First-principles data

Crystal, Symmetry, System, Functional, "κ_L in the highest-conductivity direction (BTE, PBEsol, 300 K) [W/(m·K)]", "Average lattice thermal conductivity of the isotopically pure crystal at 300 K (BTE, PBEsol) [W/(m·K)]", "Four-phonon scattering fraction for heat-carrying phonons at 300 K (BTE, PBEsol) [%]", "Λ_50 (PBEsol phonon BTE, 300 K) [nm]", "κ_lat (a axis, 300 K, PBEsol BTE) [W/(m·K)]", Lattice thermal conductivity along the b axis at 300 K from the Boltzmann transport equation with PBEsol [W/(m·K)]
Y2W3O12, #2, temperature: 300, DFT-PBEsol, 1.40, 1.28, 13.9, 5.2, 1.27, 1.38